Computed values

PET-OMat-S (machine-learned potential) gives monoclinic ZrTiNb$_{4}$Mo$_{6}$ (space group C2/m) a lowest optical phonon at the zone centre (negative if imaginary) of 121.7 cm⁻¹. MACE-MPA-0 (machine-learned potential) gives orthorhombic Ta$_{2}$NbAsP$_{2}$ (space group Amm2) ([001] axis strained by -3%, remaining dimensions unchanged) a lowest optical phonon at the zone centre (negative if imaginary) of 110.4 cm⁻¹. PET-OMAD-S (machine-learned potential) predicts that monoclinic CdHgZn$_{6}$Te$_{8}$ (space group Cm) has a lowest optical phonon at the zone centre (negative if imaginary) of 16.36 cm⁻¹. PBEsol predicts that AgAlSe2 (space group P-4m2) (-0.75% biaxial strain in the (001) plane) has a lowest optical phonon at the zone centre (negative if imaginary) of 44.96 cm⁻¹, a mean lattice thermal conductivity at 300 K of 1.602 W/(m K), a lattice thermal conductivity across the c axis at 300 K of 1.858 W/(m K), a lattice thermal conductivity along the c axis at 300 K of 1.090 W/(m K) and a mean lattice thermal conductivity at 300 K with a single isotope of each element of 1.609 W/(m K). r²SCAN predicts that rhombohedral Ba$_{2}$Li$_{3}$Ge (space group R$\bar{3}$m) (with the lattice vectors of Ba$_{2}$Mg$_{3}$Ge) has a lowest optical phonon at the zone centre (negative if imaginary) of -78.81 cm⁻¹. SevenNet-0 (machine-learned potential) gives tetragonal Pb$_{4}$ZnS$_{5}$ (space group I$\bar{4}$m2) a lowest optical phonon at the zone centre (negative if imaginary) of -27.30 cm⁻¹. r2SCAN+D3(BJ)-ATM gives Cs2Li2OIBr (space group I4mm) a lowest optical phonon at the zone centre (negative if imaginary) of -296.4 cm⁻¹, a mean electronic relative permittivity of 3.386, a long-wavelength refractive index (mean over directions) of 1.840 and a birefringence (extraordinary less ordinary index) of 0.090. PBEsol gives U2OsC2 (space group I4/mmm) (+3.6% biaxial strain in the (001) plane) a lowest optical phonon at the zone centre (negative if imaginary) of 82.73 cm⁻¹. vdW-DF2 gives tetragonal Ba$_{2}$HFCl$_{2}$ (space group P$\bar{4}$m2) a lowest optical phonon at the zone centre (negative if imaginary) of 76.90 cm⁻¹. MACE-MPA-0 (machine-learned potential) gives Mn2Ge (space group P63/mmc) (+1.5% shear strain between [0001] and [11-20]) a lowest optical phonon at the zone centre (negative if imaginary) of -51.96 cm⁻¹. HSE06+D3(BJ) gives monoclinic C$_{2}$F$_{6}$S (space group P2$_{1}$/m) (under 2 GPa) a lowest optical phonon at the zone centre (negative if imaginary) of 29.23 cm⁻¹. PBEsol gives tetragonal ordered Hg$_{0.5}$Zn$_{0.5}$Se (space group I$\bar{4}$2d) a lowest optical phonon at the zone centre (negative if imaginary) of 30.11 cm⁻¹, a mean lattice thermal conductivity at 300 K of 1.712 W/(m K), a lattice thermal conductivity across the c axis at 300 K of 1.722 W/(m K), a lattice thermal conductivity along the c axis at 300 K of 1.692 W/(m K) and a mean lattice thermal conductivity at 300 K with a single isotope of each element of 1.722 W/(m K). PET-MAD-S 1.6 (machine-learned potential) gives orthorhombic CuInSTe (space group I2$_{1}$2$_{1}$2$_{1}$) a lowest optical phonon at the zone centre (negative if imaginary) of 53.89 cm⁻¹, a mean lattice thermal conductivity at 300 K of 4.876 W/(m K) and a mean lattice thermal conductivity at 300 K with a single isotope of each element of 4.928 W/(m K). r2SCAN+D3(BJ) predicts that ZrS3 (space group P21/m) (+2.25% uniaxial strain along [100], other dimensions held) has a lowest optical phonon at the zone centre (negative if imaginary) of 81.68 cm⁻¹. PBEsol predicts that Au3Ag2 (space group C2/m) (-2.4% biaxial strain in the (001) plane) has a lowest optical phonon at the zone centre (negative if imaginary) of 55.06 cm⁻¹. r²SCAN predicts that rhombohedral Au$_{2}$In$_{2}$PbSb (space group R3m) has a lowest optical phonon at the zone centre (negative if imaginary) of 25.13 cm⁻¹. PBEsol gives tetragonal Ru$_{2}$PtNiAl$_{4}$ (space group P4mm) a lowest optical phonon at the zone centre (negative if imaginary) of 78.18 cm⁻¹. PBEsol predicts that monoclinic ordered Sn$_{0.625}$Si$_{0.375}$ (space group Pm) has a lowest optical phonon at the zone centre (negative if imaginary) of 27.46 cm⁻¹. PBEsol predicts that monoclinic Fe$_{2}$Cr$_{3}$O$_{12}$ (space group P2$_{1}$/c) (remark: not the ground state) has a lowest optical phonon at the zone centre (negative if imaginary) of 35.30 cm⁻¹. PBEsol predicts that tetragonal Zn$_{4}$SeSPo$_{2}$ (space group I$\bar{4}$) ([110] axis strained by +3%, remaining dimensions unchanged) has a lowest optical phonon at the zone centre (negative if imaginary) of 50.20 cm⁻¹. PBEsol predicts that Mg5Zn2O7 (space group I4/mmm) (at 10 GPa) has a lowest optical phonon at the zone centre (negative if imaginary) of 103.3 cm⁻¹, a mean lattice thermal conductivity at 300 K of 27.13 W/(m K), a lattice thermal conductivity across the c axis at 300 K of 30.58 W/(m K) and a mean lattice thermal conductivity at 300 K with a single isotope of each element of 28.41 W/(m K). PBEsol gives tetragonal NbCo$_{2}$Cu (space group I4/mmm) a lowest optical phonon at the zone centre (negative if imaginary) of 173.0 cm⁻¹. r²SCAN gives orthorhombic ordered Mo$_{0.25}$W$_{0.75}$ (space group Immm) ((010) in-plane biaxial strain of +2%, no out-of-plane cell relaxation) a lowest optical phonon at the zone centre (negative if imaginary) of 112.9 cm⁻¹. PBEsol gives cubic ordered Ti$_{0.5}$Zr$_{0.5}$Zn (space group Fm$\bar{3}$m) a lowest optical phonon at the zone centre (negative if imaginary) of 165.8 cm⁻¹. r²SCAN predicts that tetragonal AlN (space group P4$_{2}$/mnm) (under 3 GPa) has a lowest optical phonon at the zone centre (negative if imaginary) of 123.3 cm⁻¹, a mean lattice thermal conductivity at 300 K of 260.5 W/(m K), a lattice thermal conductivity across the c axis at 300 K of 224.1 W/(m K), a lattice thermal conductivity along the c axis at 300 K of 333.4 W/(m K) and a mean lattice thermal conductivity at 300 K with a single isotope of each element of 260.8 W/(m K). Experiment gives AlN (2H, P63mc) at ambient pressure a thermal conductivity of 2.85 W/(cm K). Experiment gives AlN (phase not stated) at ambient pressure a thermal conductivity of 180 W/(m K) (ceramic, sintered with 8% Y2O3, yttrium aluminate second phase). Experiment gives AlN (wurtzite, P63mc) at ambient pressure a thermal conductivity of 180 W/(m K) (ceramic). HSE06 predicts that monoclinic Ba$_{5}$SrO$_{2}$Se$_{4}$ (space group C2/m) has a lowest optical phonon at the zone centre (negative if imaginary) of 37.51 cm⁻¹. r2SCAN+D3(BJ) gives monoclinic Na$_{2}$ZrO$_{3}$ (space group C2/c) (with the lattice vectors of Na$_{2}$TiO$_{3}$) a lowest optical phonon at the zone centre (negative if imaginary) of 134.8 cm⁻¹, a mean electronic relative permittivity of 2.991 and a long-wavelength refractive index (mean over directions) of 1.729. When unstrained Na2ZrO3 (C2/c) is measured, the refractive index is 1.72 (at 589 nm, least principal value). PBEsol gives rhombohedral ZnSe (space group R3m) a lowest optical phonon at the zone centre (negative if imaginary) of 32.24 cm⁻¹. SevenNet-l3i5 (machine-learned potential) gives rhombohedral CdGeIn$_{4}$O$_{8}$ (space group R3m) a lowest optical phonon at the zone centre (negative if imaginary) of 76.18 cm⁻¹. r²SCAN gives hexagonal Mg$_{3}$N$_{2}$ (space group P6$_{3}$/mmc) ((0001) biaxial strain, ε = -2.25%) a lowest optical phonon at the zone centre (negative if imaginary) of 140.7 cm⁻¹. LDA gives tetragonal ordered In$_{0.5}$Al$_{0.5}$P (space group I$\bar{4}$2d) ((001) biaxial strain, ε = +1.5%) a lowest optical phonon at the zone centre (negative if imaginary) of 82.44 cm⁻¹. r²SCAN predicts that triclinic ordered MgAs$_{0.5}$P$_{3.5}$ (space group P1) ((001) biaxial strain, ε = +1%) has a lowest optical phonon at the zone centre (negative if imaginary) of 106.0 cm⁻¹.